Simulation summary

LiAlTiSe4 in P2/m; r²SCAN with spin-orbit coupling; E_inv (r2SCAN, negative for inverted bands) 0.20 eV
MgCd2Se2S in Cmc21, Cd 3d core level, reference: cadmium, in space group 194; r2SCAN meta-GGA; electron binding energy with the valence band edge E_v taken as zero 404.04 eV; core-level shift -1.16 eV; initial-state core-level shift -2.30 eV; core-level shift due to final-state effects 1.15 eV
K3ZnNi2F9 in P-3m1; r²SCAN+U; 3p orbital population per K atom (occupied states) 6.0; occupied K 3p band centre relative to the VBM -10.42 eV; 3d orbital population per Zn atom (occupied states) 10; occupied Zn 3d band centre relative to the VBM -3.04 eV; 3d orbital population per Ni atom (occupied states) 8.1; occupied Ni 3d band centre relative to the VBM -1.44 eV
AgBiO2 in P21/m; r²SCAN+rVV10; theoretical E_g (monolayer) 2.38 eV; theoretical smallest direct gap of the isolated layer 2.89 eV; theoretical E_g (monolayer, with SOC) 2.19 eV
(H3O)HSO4 in P212121; r²SCAN+SOC; spin splitting of the valence band 6 meV; CB spin splitting 0.00 meV
NH4NiPO4·H2O in Pmn21; r²SCAN+U+rVV10; EFG tensor eigenvalue V_zz for N 0.91 ×10²¹ V/m²; asymmetry parameter η of the N EFG tensor 0.93; modulus of the nitrogen nuclear quadrupole coupling e²Qq/h 0.452 MHz; N NQR frequency ν_NQR (highest line) 0.444 MHz; EFG tensor eigenvalue V_zz for Ni -0.77 ×10²¹ V/m²; asymmetry parameter η of the Ni EFG tensor 0.24
WN2 in Fd-3m; r²SCAN+SOC (remark: The undoped crystal's own electrons and holes change the coefficient by 10 μV/K or more up to 10¹⁸ per cm³ at 900 K, and the second set's often at heavier doping and lower temperature too. Those values hang on the gap, and on giving electrons and holes the same relaxation time. r2SCAN usually makes a gap too narrow. HSE06 gives these bands a gap of 1.36 eV); undoped electrical conductivity over relaxation time at 600 K 0.0022 ×10¹⁸ per Ω m s; undoped electrical conductivity over relaxation time at 900 K 0.067 ×10¹⁸ per Ω m s
Ba5SrTa2N6 in Amm2; BLYP; theoretical band gap 0.68 eV
Ba2ZnN2 in I4/mmm; r2SCAN meta-GGA; heat of formation -0.61 eV/atom
amorphous Al47Si29P15Li9 oxide; r²SCAN+rVV10 (remark: a learned potential made the glass); high-frequency dielectric constant 2.44; ε_s 6.19
ZnS in P63mc, at a pressure of 2.5 GPa; r2SCAN meta-GGA; lowest optical phonon frequency at Γ (imaginary shown as negative) 20.18 cm-1; average high-frequency dielectric constant 5.433; directionally averaged long-wavelength refractive index 2.331; extraordinary minus ordinary refractive index 0.003 [experiment: ZnS (phase not stated) at ambient pressure: refractive index 2.36 (at 600 nm); ZnS (wurtzite, P63mc) at ambient pressure: size of the birefringence 0.004 (single crystal, at 1400 nm); ZnS (zincblende, F-43m) at ambient pressure: electronic permittivity 5]
ZnGaAlO4 in Imma; r2SCAN meta-GGA; single-crystal elastic constant C11 351 GPa; single-crystal elastic constant C12 91.4 GPa; single-crystal elastic constant C13 155 GPa; single-crystal elastic constant C22 365 GPa; single-crystal elastic constant C23 171 GPa; single-crystal elastic constant C33 289 GPa
ScCo4Cu in F-43m; r2SCAN meta-GGA; 3d orbital population per Sc atom (occupied states) 2.1; occupied Sc 3d band centre relative to E_F -2.39 eV; 3d orbital population per Co atom (occupied states) 7.8; occupied Co 3d band centre relative to E_F -2.84 eV; 3d orbital population per Cu atom (occupied states) 9.7; occupied Cu 3d band centre relative to E_F -2.82 eV
C14H16N2O8Zn in P-1; r²SCAN+rVV10; exfoliation energy per unit area 27.6 meV Å⁻²; E_exfoliation 46 meV per atom; monolayer E_vac − E_VBM 5.07 eV; χ (monolayer) 3.00 eV
TaFeB2 in Pnma; r2SCAN meta-GGA; Ta 5d projected DOS at the Fermi level (states/eV per Ta atom) 0.23; Fe 3d projected DOS at the Fermi level (states/eV per Fe atom) 0.38; B 2p projected DOS at the Fermi level (states/eV per B atom) 0.047
Ag2InAsTe4 in I-4; HSE06 hybrid DFT; theoretical band gap 1.02 eV
NdNiP in P63/mmc; r2SCAN meta-GGA; plasma frequency ω_p 3.10 eV; Fermi-surface rms average of v_F 3.23 ×10⁵ m/s; interconnect figure of merit ρλ 17.9 ×10⁻¹⁶ Ω m²; minimum plasma energy ħω_p 2.10 eV; maximum Drude plasma frequency 3.50 eV; product of resistivity and electron mean free path along the most favourable axis 14.7 ×10⁻¹⁶ Ω m²
BaSr2MgSi2O8 in P-3m1; diffusion Monte Carlo on cohesion (with LDA's fixed nodes); DMC atomization energy per atom 6.042 eV/atom
rhombohedral MoS2(0001) on top of rhombohedral RbYS2(0001); r²SCAN+rVV10; work of interfacial separation 0.290 J/m²; shortest interatomic distance across the interface 3.47 Å; interface dipole potential 2.76 eV
MnP-type NiSi; r2SCAN meta-GGA; ρλ figure of merit along the worst transport axis 15.2 ×10⁻¹⁶ Ω m²
RuInAs2 in Pmn21; r²SCAN+rVV10; heat of formation -0.17 eV/atom
Mg2YAg3 in P4/mmm; GGA-PBEsol; second-order elastic constant C33 104.9 GPa; second-order elastic constant C44 45.20 GPa; direction-averaged Drude plasma frequency 6.191 eV; in-plane Drude plasma frequency 6.418 eV; Drude plasma energy ħω_p along the c axis 5.712 eV; directionally averaged resistivity–mean free path product 10.52 10⁻¹⁶ Ω m²
Ru2Si3 in Pbcn; PBE0; theoretical minimum direct band gap 1.75 eV [experiment: band gap 1.04 eV (orthorhombic, single crystal)]
amorphous Si21.9P9.1K1.6O67.4; r²SCAN+rVV10 (remark: a learned potential made the glass; the cells have voids); harmonic phonon specific heat at 100 K 0.276 J/g·K; harmonic phonon specific heat at 150 K 0.420 J/g·K; harmonic phonon specific heat at 200 K 0.541 J/g·K; harmonic phonon specific heat at 250 K 0.644 J/g·K; harmonic phonon specific heat at 300 K 0.730 J/g·K; harmonic phonon specific heat at 400 K 0.863 J/g·K